DFT results

Compound & Space group & System & Theory & Remark & Result & experiment \\
\hline
In2VTe4 & P-3m1 & - & r2SCAN+rVV10 & - & exfoliation energy per unit area 15.47 meV/Å² & - \\
ScInIrO6 & P-31c & - & DFT (r2SCAN) & - & mh (∥ ab) 5.0 m_e; effective mass of holes in the c direction 2.1 m_e & - \\
P63/mmc SrAgP(0001) on P6322 BaAl2O4(0001) & - & - & r2SCAN+rVV10 with HSE06 band edges & - & valence band discontinuity ΔEv (positive if higher in SrAgP) 4.27 eV; conduction band discontinuity ΔEc (positive if higher in SrAgP) -0.42 eV & - \\
Y4MgAgAl2 & R-3m & - & DFT (r2SCAN) & - & ΔHf -0.36 eV per atom & - \\
YPdP & Pnma & - & DFT (r2SCAN) & - & real part of the relative permittivity at 633 nm 15; ε2 at 633 nm 16 & - \\
spinel CdFe2O4 & - & - & r2SCAN+U and HSE06 & - & wavenumber of the highest-lying longitudinal polar phonon 620 cm-1 & - \\
SrF2(111) [Fm-3m]/CaMg2Sb2(0001) [P-3m1] & - & - & r2SCAN+rVV10 & - & ideal work of separation (W_sep) 0.604 J m⁻²; shortest nearest-neighbour distance across the interface 1.98 angstrom; interfacial dipole shift -0.408 eV & - \\
Rh5CdGa4 & P4/mmm & - & DFT (r2SCAN) & - & shear modulus of elasticity 79 GPa; Young's modulus E 209 GPa & - \\
ilmenite-type LiTaO3 & - & - & hybrid DFT (HSE06) & - & ε_inf 3.70; optical refractive index 1.92; optical birefringence 0.292; sub-gap reflectivity R 0.100; electronic contribution to the polarizability 6.32 Å³ per formula unit & LiTaO3 (R3c): electronic permittivity 4.5 (single crystal, in the basal plane, 300 K, infrared reflectivity fit), refractive index 2.18, size of the birefringence 0.006 (single crystal, at 589 nm) \\
CuGePS & R3m & - & DFT-PBEsol & - & lowest zone-center optical phonon frequency (negative if imaginary) 71.91 cm-1 & - \\
Ca2SiB2O7 & P-42_1m & F(O) center, crystallographic site 4e, x/a = 0.36, y/b = 0.86, z/c = 0.75 & hybrid DFT (HSE06) & - & trap level Et − Ev (−/+) 6.15 eV; trap depth Ec − Et (−/+) 1.58 eV & - \\
CdIn2GeN4 & I-42m & - & DFT (r2SCAN) & - & bulk modulus 150 GPa & - \\
RbI(100) [Fm-3m]/AgYTe2(001) [P-42_1m] heterojunction & - & - & r2SCAN+rVV10 with HSE06 band edges & - & valence band discontinuity ΔEv (positive if higher in RbI) -1.61 eV; conduction band discontinuity ΔEc (positive if higher in RbI) 1.56 eV & - \\
Ti4AgSi4 & C2/m & - & DFT (r2SCAN) & - & product of resistivity and electron mean free path along the least favourable axis 25.5 ×10⁻¹⁶ Ω m² & - \\
Na3Tl3MgCl8 & R-3m & - & r2SCAN+rVV10 & - & calculated E_gap 3.21 eV & - \\
a-TiO (atomic ratio Ti:O = 33.3:66.7) & - & Ru(Ti) center, average over sites & DFT (r2SCAN) & the same calculation in HSE06 failed its lab check; a learned potential made the glass & trap level Et − Ev (+/2+) 0.76 eV; trap level Et − Ev (0/+) 1.54 eV; trap level Et − Ev (−/0) 2.08 eV; trap level Et − Ev (2−/−) 2.55 eV & - \\
C16H12N6Pd & P2_1/c & - & r2SCAN+rVV10 & - & energy separation ΔE to the next valence band 0.00 eV & - \\
ScMgZn2 & Cmcm & - & DFT (r2SCAN) & - & ħω_p 4.58 eV; vF,rms 5.46 ×10⁵ m/s; ρ0λ product 13.9 ×10⁻¹⁶ Ω m²; smallest principal plasma frequency 3.80 eV; max. plasma freq. 5.30 eV; ρλ product along the best axis 10.6 ×10⁻¹⁶ Ω m² & - \\
tetragonal Rb2KInF6 & - & conduction electrons & r2SCAN+SOC & - & max. power factor/τ (T = 300 K) 3.1 ×10¹⁰ W/(m K² s); max. power factor/τ (T = 600 K) 8.7 ×10¹⁰ W/(m K² s); max. power factor/τ (T = 900 K) 15 ×10¹⁰ W/(m K² s) & - \\
VO2F & Cc & - & DFT (r2SCAN) & signs depend on the cell's orientation & electronic contribution to the Pockels coefficient r33 6.40 pm/V; electronic contribution to the Pockels coefficient r31 -0.70 pm/V; electronic contribution to the Pockels coefficient r53 0.23 pm/V; electronic contribution to the Pockels coefficient r51 2.03 pm/V; electronic contribution to the Pockels coefficient r23 2.20 pm/V; electronic contribution to the Pockels coefficient r42 2.17 pm/V & - \\
InHf3N2 & P6_3/mmc & - & DFT (r2SCAN) & - & density of states at the Fermi level with spin-orbit coupling 0.39 per eV per atom & - \\
Pd8Au2S & P-1 & - & hybrid DFT (HSE06) & - & calculated SOC-corrected band gap 0.00 eV & - \\
Hf3Cr2Ga6 & Pmmn & (010) surface & DFT (r2SCAN) & - & specific surface energy 1.62 J m⁻² & - \\
junction between GaSb and In0.4375Ga0.5625As0.125Sb0.875 on a (110) GaSb substrate & - & - & HSE06+SOC & - & conduction band discontinuity ΔEc (positive if higher in In0.4375Ga0.5625As0.125Sb0.875) -0.212 eV; calculated band gap of GaSb 0.593 eV & - \\
Ca4(CN2)N2 & Pnma & V(Ca) center, crystallographic site 4c, frac. coords. [0.38, 0.25, 0.88] & r2SCAN with HSE06 band edges & - & unpaired-electron count n_unp at a net charge of -1 1; unpaired-electron count n_unp at a net charge of -2 0.00 & - \\
Ca3UO6 & R-3 & (21-34) surface & DFT (r2SCAN) & - & specific surface energy 1.07 J m⁻² & - \\
LiBeN & P2_1/c & - & DFT (r2SCAN) & - & electron effective mass for density of states calculations 0.61 m_e; conduction band effective density of states Nc at room temperature 1.2e+19 cm⁻³; CB1–CB2 separation 0.46 eV; hole effective mass mh* 2.3 m_e; mdh* 4.5 m_e; effective density of states at the valence band edge at room temperature 2.4e+20 cm⁻³ & - \\
Fd-3m MgCu2(100) on Fm-3m MgO(100) & - & - & r2SCAN+rVV10 & - & shortest nearest-neighbour distance across the interface 2.17 angstrom; interfacial dipole shift 1.95 eV & - \\
La5CoZn2 & Pbam & - & DFT (r2SCAN) & - & minimum lanthanum–cobalt bond distance d_min 2.44 angstrom; minimum lanthanum–zinc bond distance d_min 3.06 angstrom & - \\
Tb2Ti2O5S2 & I4/mmm & Tb on Ti's site & hybrid DFT (HSE06) & 4f levels left out & trap level Et − Ev (−/0) 0.00 eV; trap depth Ec − Et (−/0) 1.89 eV & - \\
ordered GaP0.6As0.4 & Cm & - & DFT (r2SCAN) & - & lowest zone-center optical phonon frequency (negative if imaginary) 77.21 cm-1 & - \\
LaPdGa2Si & I4mm & - & DFT (r2SCAN) & - & theoretical density 7.059 g cm⁻³; average nearest-neighbor distance 2.584 angstrom; unit cell dimension a 4.303 angstrom; unit-cell edge length c 10.49 angstrom; ⟨dNN⟩ (Ga site, 4-fold coordination) 2.590 angstrom & - \\